Simulation summary

monoclinic KCrP2S7 (space group C2) was studied in r²SCAN and HSE06, where its strongest infrared line wavenumber equals 593 1/cm, its integrated intensity of the strongest infrared absorption band equals 921 km/mol, its IR intensity summed over all modes equals 3957 km/mol and its highest polar LO phonon frequency equals 628 1/cm.
Within r²SCAN+rVV10 and r²SCAN, Ag2GeTeS2 (space group Imm2) is found to have a strongest infrared line wavenumber of 399 1/cm, an integrated intensity of the strongest infrared absorption band of 380 km/mol, an IR intensity summed over all modes of 1228 km/mol and a highest polar LO phonon frequency of 419 1/cm.
Within DFT-r2SCAN, LiZnN (space group F-43m) is found to have a strongest infrared line wavenumber of 344 1/cm, an integrated intensity of the strongest infrared absorption band of 1173 km/mol, an IR intensity summed over all modes of 2103 km/mol and a highest polar LO phonon frequency of 614 1/cm.
Within r²SCAN+U and PBEsol+U, tetragonal Ba2CrSnO6 (space group I4/mmm) is found to have a strongest infrared line wavenumber of 227 1/cm, an integrated intensity of the strongest infrared absorption band of 5954 km/mol, an IR intensity summed over all modes of 13083 km/mol and a highest polar LO phonon frequency of 657 1/cm.